K3FeO4 (space group Pnma)
functional: r2SCAN+U
shortest Fe–O bond length: 1.70 angstrom
shortest K–O bond length: 2.60 angstrom

Cs4Ce3YS8 (space group R-3m)
functional: HSE06
calculated bandgap: 2.81 eV

Fe5Ge2 (space group C2/m)
functional: r2SCAN
bulk modulus: 144 GPa

Ge2Te3 (space group C2), temperature: 300
functional: r2SCAN+D4
lattice thermal conductivity κL in the c direction at 300 K from the phonon BTE with the r2SCAN functional: 0.35 W m-1 K-1

non-crystalline Ge22As31Te47
functional: r2SCAN+rVV10
remark: a learned potential made the glass; this method failed its lab check; its conductivities tend to be low
Allen–Feldman κ at 100 K: 0.129 W m-1 K-1
Allen–Feldman κ at 150 K: 0.135 W m-1 K-1
Allen–Feldman κ at 200 K: 0.137 W m-1 K-1
Allen–Feldman κ at 250 K: 0.139 W m-1 K-1
Allen–Feldman κ at 400 K: 0.140 W m-1 K-1
Allen–Feldman κ at 500 K: 0.140 W m-1 K-1

Zr4PtAg (space group P4/mmm)
functional: r2SCAN
shortest Zr–Pt bond length: 2.88 angstrom
shortest Zr–Ag bond length: 3.02 angstrom

Fe3Co4Rh (space group P4/mmm)
functional: r2SCAN
Fe 3d projected DOS at the Fermi level (states/eV per Fe atom): 0.50
Co 3d projected DOS at the Fermi level (states/eV per Co atom): 0.58
Rh 4d projected DOS at the Fermi level (states/eV per Rh atom): 1.11

NaCrF4 (space group P2_1/c)
functional: HSE06
largest absolute integrated magnetization in any Cr atomic sphere: 2.39 Bohr magnetons